Computed values

We ran r2SCAN+rVV10 on ZnC2N3 (C2/m, no. 12) and found that its average volume per atom is 17 Å3/atom.